Calculated properties

MnRh2Ir5 [I4/mmm] / DFT (r2SCAN) / ε2 at 0.5 eV excluding the intraband (Drude) term 209 / ε2 at 0.75 eV excluding the intraband (Drude) term 134 / ε2 at 1 eV excluding the intraband (Drude) term 83 / ε2 at 1.25 eV excluding the intraband (Drude) term 57 / ε2 at 1.5 eV excluding the intraband (Drude) term 48 / ε2 at 2 eV excluding the intraband (Drude) term 39
C2ClNO [P-1, #2], at 1.5 GPa / GLLB-SC (remark: doubtful) / harmonic average of the effective mass of holes over crystal directions 5.269 mₑ
CuCoSnTe4 [Imma] / AM05 (remark: doubtful: it includes the strain energy of another functional's geometry) / formation enthalpy -0.08 eV atom⁻¹
chalcopyrite CuAlS2 / DFT (r2SCAN) / lowest optical phonon frequency at Γ (imaginary shown as negative) 82.29 cm⁻¹ / directionally averaged lattice thermal conductivity κL at 300 K 7.224 W m⁻¹ K⁻¹ / phonon thermal conductivity perpendicular to the c-axis at 300 K 7.101 W m⁻¹ K⁻¹ / c-axis κ_lat at 300 K 7.472 W m⁻¹ K⁻¹ / average lattice thermal conductivity of the isotopically pure crystal at 300 K 7.251 W m⁻¹ K⁻¹